Simulation summary

When Gd1 Sc1 Zn4 [P6/mmm] is calculated with DFT-r2SCAN, the energy above hull is 0.0 meV/atom, the cohesive energy is 2.74 eV/atom, the states at Fermi level is 0.56 per eV per atom, the unenhanced Sommerfeld coefficient is 7.86 mJ/(mol K²) and the density is 6.82 g/cm³.

When Mg1 Rh3 Zr2 [P4/mmm] is calculated with DFT-r2SCAN, the energy above hull is 44 meV/atom, the cohesive energy is 5.71 eV/atom, the states at Fermi level is 0.52 per eV per atom, the unenhanced Sommerfeld coefficient is 7.32 mJ/(mol K²) and the density is 8.43 g/cm³.

We ran DFT-r2SCAN on In1 Pd3 Sb2 [P21/m] and found that its energy above hull is 58 meV/atom, its cohesive energy is 3.73 eV/atom, its states at Fermi level is 0.32 per eV per atom, its unenhanced Sommerfeld coefficient is 4.50 mJ/(mol K²), its density is 9.56 g/cm³ and its formation energy with spin-orbit coupling is -0.427 eV/atom.

When Co1 H6 La1 Ni1 [P-6m2] is calculated with DFT-r2SCAN, the energy above hull is 46 meV/atom, the cohesive energy is 3.43 eV/atom, the states at Fermi level is 0.18 per eV per atom, the unenhanced Sommerfeld coefficient is 3.87 mJ/(mol K²) and the density is 5.73 g/cm³.

We ran DFT-r2SCAN on V3PdPt4 [Pmmm] and found that its energy above hull is 40 meV/atom, its cohesive energy is 5.65 eV/atom, its states at Fermi level is 0.69 per eV per atom, its unenhanced Sommerfeld coefficient is 12.96 mJ/(mol K²), its density is 14.86 g/cm³ and its formation energy with spin-orbit coupling is -0.539 eV/atom.

When RbMn3Sb5 [P6/mmm] is calculated with r2SCAN+rVV10, the energy above hull is 72 meV/atom, the cohesive energy is 3.02 eV/atom, the states at Fermi level is 0.40 per eV per atom, the unenhanced Sommerfeld coefficient is 8.55 mJ/(mol K²), the density is 6.09 g/cm³ and the formation energy with spin-orbit coupling is -0.222 eV/atom.

We ran DFT-r2SCAN on Ba2 Ga4 In1 Zn3 [P-4m2] and found that its energy above hull is 40 meV/atom, its cohesive energy is 2.63 eV/atom, its states at Fermi level is 0.36 per eV per atom, its unenhanced Sommerfeld coefficient is 8.6 mJ/(mol K²) and its density is 6.28 g/cm³.

We ran DFT-r2SCAN on NbV3Mo2 [P4/mmm] and found that its energy above hull is 46 meV/atom, its cohesive energy is 5.35 eV/atom, its states at Fermi level is 1.10 per eV per atom, its unenhanced Sommerfeld coefficient is 15.60 mJ/(mol K²) and its density is 8.21 g/cm³.

When Ag5 La2 Zn3 [Ibam] is calculated with DFT-r2SCAN, the energy above hull is 47 meV/atom, the cohesive energy is 2.91 eV/atom, the states at Fermi level is 0.51 per eV per atom, the unenhanced Sommerfeld coefficient is 12.1 mJ/(mol K²) and the density is 8.05 g/cm³.

We ran DFT-r2SCAN on Ca2 Ga4 Ir1 Rh3 [P-4m2] and found that its energy above hull is 16 meV/atom, its cohesive energy is 4.63 eV/atom, its states at Fermi level is 0.33 per eV per atom, its unenhanced Sommerfeld coefficient is 7.8 mJ/(mol K²), its density is 7.89 g/cm³ and its formation energy with spin-orbit coupling is -0.727 eV/atom.

We ran DFT-r2SCAN on Fe1 Pd6 Pt1 [P4/mmm] and found that its energy above hull is 35 meV/atom, its cohesive energy is 4.46 eV/atom, its states at Fermi level is 0.97 per eV per atom, its unenhanced Sommerfeld coefficient is 18.40 mJ/(mol K²), its density is 12.54 g/cm³ and its formation energy with spin-orbit coupling is -0.095 eV/atom.

When Pt2 Zn2 Zr1 [P21/m] is calculated with DFT-r2SCAN, the energy above hull is 26 meV/atom, the cohesive energy is 4.79 eV/atom, the states at Fermi level is 0.33 per eV per atom, the unenhanced Sommerfeld coefficient is 3.95 mJ/(mol K²), the density is 12.83 g/cm³ and the formation energy with spin-orbit coupling is -0.777 eV/atom.

We ran DFT-r2SCAN on Ag4 Ga3 Sr2 Zn1 [P-4m2] and found that its energy above hull is 57 meV/atom, its cohesive energy is 2.79 eV/atom, its states at Fermi level is 0.53 per eV per atom, its unenhanced Sommerfeld coefficient is 12.5 mJ/(mol K²) and its density is 6.71 g/cm³.

We ran DFT-r2SCAN on Zr3Ni7P4 [C2/m] and found that its energy above hull is 0.0 meV/atom, its cohesive energy is 5.48 eV/atom, its states at Fermi level is 0.47 per eV per atom, its unenhanced Sommerfeld coefficient is 15.5 mJ/(mol K²) and its density is 7.50 g/cm³.

When La1 Pd5 Y4 [P4/mmm] is calculated with DFT-r2SCAN, the energy above hull is 43 meV/atom, the cohesive energy is 4.95 eV/atom, the states at Fermi level is 0.62 per eV per atom, the unenhanced Sommerfeld coefficient is 14.5 mJ/(mol K²) and the density is 7.75 g/cm³.

When La1 Ni4 Si2 [I4/mcm] is calculated with DFT-r2SCAN, the energy above hull is 80 meV/atom, the cohesive energy is 5.12 eV/atom, the states at Fermi level is 0.53 per eV per atom, the unenhanced Sommerfeld coefficient is 8.75 mJ/(mol K²) and the density is 7.33 g/cm³.

When In3 O2 Sr7 [Cmmm] is calculated with DFT-r2SCAN, the energy above hull is 4 meV/atom, the cohesive energy is 3.43 eV/atom, the states at Fermi level is 0.32 per eV per atom, the unenhanced Sommerfeld coefficient is 9.1 mJ/(mol K²) and the density is 4.80 g/cm³.

When Ag1 Au4 Ge3 La2 [P-4m2] is calculated with DFT-r2SCAN, the energy above hull is 35 meV/atom, the cohesive energy is 4.21 eV/atom, the states at Fermi level is 0.48 per eV per atom, the unenhanced Sommerfeld coefficient is 11.4 mJ/(mol K²), the density is 10.83 g/cm³ and the formation energy with spin-orbit coupling is -0.620 eV/atom.

We ran DFT-r2SCAN on Cu1 Ni1 Ti4 [P4/mmm] and found that its energy above hull is 1 meV/atom, its cohesive energy is 4.74 eV/atom, its states at Fermi level is 0.58 per eV per atom, its unenhanced Sommerfeld coefficient is 8.16 mJ/(mol K²) and its density is 5.85 g/cm³.

When Y4AuGa12 [Im-3m] is calculated with DFT-r2SCAN, the energy above hull is 10 meV/atom, the cohesive energy is 3.76 eV/atom, the states at Fermi level is 0.30 per eV per atom, the unenhanced Sommerfeld coefficient is 12.2 mJ/(mol K²), the density is 7.19 g/cm³ and the formation energy with spin-orbit coupling is -0.590 eV/atom.

When Mn1 Pt6 Zn1 [P4/mmm] is calculated with DFT-r2SCAN, the energy above hull is 0.0 meV/atom, the cohesive energy is 5.30 eV/atom, the states at Fermi level is 0.74 per eV per atom, the unenhanced Sommerfeld coefficient is 14.00 mJ/(mol K²), the density is 18.05 g/cm³ and the formation energy with spin-orbit coupling is -0.422 eV/atom.

When Mo1 Rh4 Zn3 [P4/mmm] is calculated with DFT-r2SCAN, the energy above hull is 16 meV/atom, the cohesive energy is 4.37 eV/atom, the states at Fermi level is 0.35 per eV per atom, the unenhanced Sommerfeld coefficient is 6.64 mJ/(mol K²) and the density is 10.67 g/cm³.

We ran DFT-r2SCAN on Mg5Zn12Al2 [C2/m] and found that its energy above hull is 108 meV/atom, its cohesive energy is 1.78 eV/atom, its states at Fermi level is 0.29 per eV per atom, its unenhanced Sommerfeld coefficient is 13.1 mJ/(mol K²) and its density is 5.02 g/cm³.

When Ag1 B2 Pt2 [I4/mmm] is calculated with DFT-r2SCAN, the energy above hull is 62 meV/atom, the cohesive energy is 5.43 eV/atom, the states at Fermi level is 0.24 per eV per atom, the unenhanced Sommerfeld coefficient is 2.80 mJ/(mol K²), the density is 13.53 g/cm³ and the formation energy with spin-orbit coupling is -0.094 eV/atom.

We ran DFT-r2SCAN on Bi1 Pd1 Pt1 [C2/m] and found that its energy above hull is 39 meV/atom, its cohesive energy is 4.21 eV/atom, its states at Fermi level is 0.51 per eV per atom, its unenhanced Sommerfeld coefficient is 3.60 mJ/(mol K²), its density is 14.05 g/cm³ and its formation energy with spin-orbit coupling is -0.103 eV/atom.

When As2 Fe1 Rb1 Ru1 [I-4m2] is calculated with DFT-r2SCAN, the energy above hull is 41 meV/atom, the cohesive energy is 3.89 eV/atom, the states at Fermi level is 0.40 per eV per atom, the unenhanced Sommerfeld coefficient is 4.75 mJ/(mol K²) and the density is 5.91 g/cm³.

We ran DFT-r2SCAN on Cu5 La2 Rh5 [Pmmm] and found that its energy above hull is 9 meV/atom, its cohesive energy is 4.91 eV/atom, its states at Fermi level is 0.62 per eV per atom, its unenhanced Sommerfeld coefficient is 17.4 mJ/(mol K²) and its density is 9.45 g/cm³.

We ran DFT-r2SCAN on Ga3 Ti3 V2 [P63/mcm] and found that its energy above hull is 0.0 meV/atom, its cohesive energy is 4.44 eV/atom, its states at Fermi level is 0.36 per eV per atom, its unenhanced Sommerfeld coefficient is 6.80 mJ/(mol K²) and its density is 6.10 g/cm³.

We ran DFT-r2SCAN on Mn6 Ti5 V1 [Immm] and found that its energy above hull is 6 meV/atom, its cohesive energy is 4.09 eV/atom, its states at Fermi level is 0.83 per eV per atom, its unenhanced Sommerfeld coefficient is 23.5 mJ/(mol K²) and its density is 6.26 g/cm³.

When Bi3 Se1 Te2 [P-3m1] is calculated with r2SCAN+rVV10, the energy above hull is 32 meV/atom, the cohesive energy is 2.81 eV/atom, the states at Fermi level is 0.03 per eV per atom, the unenhanced Sommerfeld coefficient is 0.42 mJ/(mol K²), the density is 8.01 g/cm³ and the formation energy with spin-orbit coupling is -0.188 eV/atom.

When Eu1 Ge3 [P63/mmc] is calculated with DFT-r2SCAN, the energy above hull is 98 meV/atom, the cohesive energy is 3.81 eV/atom, the states at Fermi level is 0.44 per eV per atom, the unenhanced Sommerfeld coefficient is 4.20 mJ/(mol K²) and the density is 7.06 g/cm³.

We ran DFT-r2SCAN on Ag3 In4 Mg1 Sr2 [P-4m2] and found that its energy above hull is 83 meV/atom, its cohesive energy is 2.69 eV/atom, its states at Fermi level is 0.52 per eV per atom, its unenhanced Sommerfeld coefficient is 12.2 mJ/(mol K²) and its density is 6.31 g/cm³.